First-principles data

Crystal	Theory	Remark	Young's modulus [GPa]	Mean coordination	Mean bond length [Å]	Formation energy [eV/atom]	Pressure [GPa]
amorphous B–N–H (45 at.% B, 29 at.% N and 26 at.% H, ρ = 2.031 g/cm³)	r2SCAN+rVV10	a learned potential made the glass	161.582	3.760	1.568	-0.529	2.918
amorphous Si–N–H (57 at.% Si, 28 at.% N and 15 at.% H, ρ = 2.643 g/cm³)	r2SCAN+rVV10	a learned potential made the glass	159.406	3.682	2.003	-0.369	3.890